Simulation summary

Calculations on tetragonal Pt₁₂AgIn₃ (P4/mmm, tetragonal) with r²SCAN yield a reflectance at 450 nm of 59 %, a reflectance at 550 nm of 66 %, a reflectance at 633 nm of 66 % and a reflectance at 650 nm of 65 %.